Simulation summary

Sn<sub>2</sub>Sb<sub>2</sub>Te<sub>5</sub> (space group P-3m1) was studied in r2SCAN+rVV10, where its magnetic moment equals 0.00 μB/formula unit.
AgLi<sub>3</sub>Te<sub>2</sub> (space group Ibam) was studied in r²SCAN, where its total spin moment equals 0.00 μB/formula unit.
Within r2SCAN+rVV10, Li2BeO2 (space group P-3m1) is found to have a net magnetic moment of 0.00 μB per formula unit.
Within r2SCAN+U, FeLiO<sub>2</sub> (space group R-3m) is found to have a net moment of 1.0 μB per formula unit.
Within r2SCAN+U, Cu<sub>2</sub>TlRbO<sub>2</sub> (space group P-4m2) is found to have a magnetic moment of 0.00 μB per formula unit.
IrCo<sub>3</sub> (space group Amm2) was studied in r²SCAN, where its magnetic moment per formula unit equals 6.2 μB.
Sr2LaFe2RuO9 (space group P-3m1) was studied in SOGGA (remark: another spin order may be lower), where its net magnetic moment equals 9.19 μB per formula unit.
NbAgCl<sub>6</sub> (space group R-3) was studied in r2SCAN+rVV10, where its magnetic moment equals 0.00 μB/formula unit.
SnLi<sub>4</sub>S<sub>4</sub> (space group C2) was studied in PBEsol, where its total magnetic moment per formula unit equals 0.00 μB.
WCoGe (space group P-62m) was studied in LDA, where its net moment equals 0.00 μB per formula unit.
Ac<sub>2</sub>CaTe<sub>7</sub> (space group Cmmm) was studied in r2SCAN+rVV10, where its net magnetic moment equals 0.00 μB/formula unit.
Within vdW-DF-cx, Sn<sub>2</sub>La<sub>4</sub>I<sub>3</sub> (space group P-3m1) is found to have a total spin moment per formula unit of 0.00 μB.
Zr<sub>9</sub>S (space group Fddd) was studied in r²SCAN, where its net moment equals 0.00 μB per formula unit.
Within r²SCAN, PbAgF<sub>4</sub> (space group I4/mcm) is found to have a net moment per formula unit of 0.00 μB.
Within PBEsol+SOC, NpAsTe (space group P4/nmm) (remark: other calculations of this phase find no net moment) is found to have a magnetic moment of 3.18 μB per formula unit.
GaCd<sub>2</sub>AgO<sub>4</sub> (space group I-42m) was studied in r²SCAN, where its net moment equals 0.00 μB per formula unit.